Computed values

GdUTe4 (Imm2) was studied in r2SCAN+rVV10, where its volume of the unit cell equals 369.6 Å³ and its number of atoms in the cell equals 12.
Within DFT-r2SCAN, Hf3GeO8 (P2/c, no. 13) is found to have a unit cell volume of 257.5 Å³, a number of formula units Z of 2 and a volume per atom of 10.73 Å³.
HfTa2C3 (P-3m1, no. 164) was studied in SevenNet-0 (machine-learned potential), where its cell volume V equals 69.86 Å³ and its number of atoms in the cell equals 6.
Within rev-vdW-DF2, Ge2ScGaTe5 (P3m1, no. 156) is found to have a cell volume V of 252.9 Å³ and a number of formula units Z of 1.
Within EAM (force field), PdAu4Ag4 (I4/mmm) is found to have a volume of the conventional unit cell of 298.2 Å³ and a number of atoms in the cell of 18.
CdHgZnTe3 (P3m1) was studied in Stillinger-Weber (force field), where its cell volume equals 191.1 Å³, its number of atoms in the cell equals 6 and its volume per atom equals 31.86 Å³.
Within r2SCAN+rVV10, CrZrS2Br2 (Pmm2) is found to have a unit cell volume (Z = 1) of 140.1 Å³ and a volume per atom of 23.35 Å³.
Within DFT-r2SCAN, Na2AgF6 (P42/mnm, no. 136) is found to have a conventional cell volume of 258.7 Å³, a number of formula units Z of 2 and a volume per atom of 14.37 Å³.
W2Ru3Al3 (P-6m2) was studied in DFT-PBEsol, where its conventional cell volume equals 114.2 Å³ and its number of atoms in the cell equals 8.
Within DFT-r2SCAN, SrHfSb2Se2 (P4mm) is found to have a unit cell volume of 154.6 Å³ and a number of atoms in the cell of 6.
Within MACE-MPA-0 (machine-learned potential), SrCuHfO4 (I4mm, no. 107) is found to have a cell volume of 177.9 Å³ and a number of formula units Z of 2.
Mg3CdZn2Se6 (P3m1, no. 156) was studied in DFT-r2SCAN, where its volume of the conventional unit cell equals 306.1 Å³ and its number of formula units Z equals 1.
Zr3CN2 (Cm, no. 8) was studied in PET-OMAD-S (machine-learned potential), where its conventional cell volume equals 149.0 Å³ and its number of atoms in the cell equals 12.
Within DFT-r2SCAN, calcite LuBO3 (R-3c) is found to have a conventional cell volume (hexagonal axes) of 337.8 Å³ and a number of formula units Z of 6.
Within DFT-r2SCAN, Ca2CuFeO3Se (P4/nmm, no. 129) is found to have a conventional cell volume (16 atoms) of 226.5 Å³.
Within PET-OMat-S (machine-learned potential), TiTaNb2Ni8 (R3m) is found to have a volume of the conventional unit cell (hexagonal axes, Z = 3) of 462.6 Å³ and a volume per atom of 12.85 Å³.
Within MS-PBEl, KNaZrCl6 (I-4) (remark: doubtful: it relaxed to a cell whose proportions differ from the given one's by over 8%) is found to have a unit cell volume of 575.3 Å³, a number of formula units Z of 2 and a volume per atom of 31.96 Å³.
Within DFT-r2SCAN, Ba2PdH5 (I4mm, no. 107) is found to have a unit-cell volume of 263.0 Å³ and a number of formula units Z of 2.
Within DFT-HSE06, AlC2N (R3m, no. 160) is found to have a unit cell volume (hexagonal axes, Z = 3) of 96.36 Å³.
Hg4TeSe3 (P-43m) was studied in PET-OMat-S+D3(BJ) (machine-learned potential), where its volume of the conventional unit cell equals 247.3 Å³ and its number of formula units Z equals 1.
NiPt5Fe2 (I4/mmm, no. 139) was studied in DFT-PBEsol, where its unit cell volume (Z = 2) equals 221.3 Å³.
Cs2KRbTe2Se4 (Cm, no. 8) was studied in optPBE-vdW, where its volume of the conventional unit cell (20 atoms) equals 753.0 Å³ and its volume per atom equals 37.65 Å³.
Within DFT-r2SCAN, cesium tantalate (P4/nmm, no. 129) is found to have a unit cell volume of 187.9 Å³ and a number of atoms in the cell of 10.
cubic strontium stannate (Pm-3m, no. 221) was studied in DFT-PBEsol, where its conventional cell volume (Z = 1) equals 69.67 Å³.